Calculated properties

Formula; Symmetry; Case; Method; Remark; Result
Mg2Ni9O13; C2/m; -; r2SCAN+U; -; atomic volume 9.2 A^3/atom
YGe contact on GaN(000-1); -; -; r²SCAN; -; areal energy density of the interface 1.43 J/m2
GaSiTe3; C2/m; -; r2SCAN+rVV10; -; electron effective mass 0.49 m₀
ScCoSi (201) surface; Pnma; -; r²SCAN; -; vacuum work function 3.83 eV
C14H14Cl2CuN2O2; P-1; -; r2SCAN+rVV10; -; "N 2p orbital occupancy per atom 3.3; barycentre of the filled part of the N 2p band referenced to the valence band edge E_v -5.37 eV; H 1s orbital occupancy per atom 0.6; barycentre of the filled part of the H 1s band referenced to the valence band edge E_v -6.01 eV; Cu 3d orbital occupancy per atom 9.3; barycentre of the filled part of the Cu 3d band referenced to the valence band edge E_v -2.06 eV"
BaAl2Te4; P4/nbm; La on Ba's site; r2SCAN+rVV10 with HSE06 band edges; further charges may be stable; "N_unpaired (q = +1) 0.00; N_unpaired (q = 0) 1"
Cs2RbBi2Ta3O12; P2_1/m; -; r2SCAN+rVV10; -; "crystal density 6.51 g/cm3; energy relative to competing phases 68 meV atom⁻¹; crystal binding energy relative to isolated atoms 5.78 eV/atom"
ZnSnAsP; I2_12_12_1; -; r2SCAN + spin-orbit coupling; The undoped crystal's own electrons and holes change the coefficient by 10 μV/K or more up to 10¹⁸ per cm³ at 900 K, and the second set's often at heavier doping and lower temperature too. Those values hang on the gap, and on giving electrons and holes the same relaxation time. r2SCAN usually makes a gap too narrow. HSE06 gives these bands a gap of 1.13 eV; "intrinsic σ/τ along the a axis at 600 K 0.0033 ×10¹⁸ per Ω m s; intrinsic σ/τ along the a axis at 900 K 0.061 ×10¹⁸ per Ω m s; b-axis electrical conductivity per relaxation time σ/τ of the undoped material at 600 K 0.0033 ×10¹⁸ per Ω m s; b-axis electrical conductivity per relaxation time σ/τ of the undoped material at 900 K 0.061 ×10¹⁸ per Ω m s; σ_cc/τ at zero doping and T = 600 K 0.0031 ×10¹⁸ per Ω m s; σ_cc/τ at zero doping and T = 900 K 0.056 ×10¹⁸ per Ω m s"
monoclinic TiS3(001)/cubic BaSnO3(110) interface; -; -; r2SCAN+rVV10 with HSE06 band edges; -; "valence-band offset (film minus the substrate) 1.59 eV; conduction-band offset (film minus the substrate) 0.0886 eV"
CuZn2IrO6; P2_1/c; -; r²SCAN; -; Ir spin moment magnitude (with SOC) 0.66 μB
BaNiSnGe2; I4mm; -; r²SCAN; -; calculated band gap E_g 0.00 eV
Fe11Ti5O24; P1; -; r2SCAN+U; -; electron effective mass 32.00 m₀
sulvanite-type copper tantalum selenide; P-43m; hole carriers; HSE06 + spin-orbit coupling; -; peak relaxation-time-normalized power factor at room temperature with S at least 100 μV K⁻¹ in absolute value 12 ×10¹⁰ W/(m K² s)
Ba3Y2F12; P4/mbm; -; r²SCAN; -; heat of formation -4.33 eV/atom
Ta2Ru5B2P; P4/mbm; -; r²SCAN; -; "rigidity modulus 157 GPa; Young modulus 403 GPa; ν 0.28; crystal density 12.3 g/cm3; bulk modulus 307 GPa; A^U 0.12"
ReSi18N30H11; P1; -; r²SCAN; -; heat of formation -0.96 eV/atom
SrAu5; P6/mmm; -; r²SCAN; without LO-TO splitting; ω_max(Γ) 171 cm-1
Ru2AlSi; Fm-3m; -; r²SCAN; -; "wavelength of the dip in R(λ) 680 nm; reflectivity at the dip 15 %"
CsK3Cd2Sn2; Pm; -; r²SCAN; -; "energy above the convex hull 12 meV atom⁻¹; crystal binding energy relative to isolated atoms 1.77 eV/atom; crystal density 3.67 g/cm3; E_form (SOC) -0.284 eV/atom"
Fr2IBr; R-3m; -; r2SCAN shifted to the HSE06 gap + spin-orbit coupling; -; "long-wavelength index of refraction 1.70; high-frequency dielectric constant 2.88; RI at 589 nm 1.73; zero-frequency electronic birefringence Δn(0) 0.004; Δn at 589 nm 0.004; V_d 28"
Mo2O5 (molybdenum pentoxide); C2/c; -; a study of an altermagnet's splitting in HSE06 (with r2SCAN+U's k-mesh correction); from a coarse k-mesh; mean AM spin splitting at the HSE06 level 0.291 eV
14H-silicon carbide; P3m1; -; r²SCAN; -; "elastic compliance sum S11 + S12 at 0 K 1.64 1/TPa; s13(0 K) -0.14 1/TPa; s33(0 K) 1.80 1/TPa"
Fr5CuO2Po; P4/mmm; uniaxially strained by +0.5% along [110]; r²SCAN; -; lowest Γ-point phonon frequency excluding acoustic modes (imaginary reported as negative) 26.23 cm-1
MgNbNiIr; F-43m; -; r²SCAN; -; "real part ε_1 of the complex permittivity for 633 nm light 5.6; imaginary dielectric function ε_2(633 nm) 25"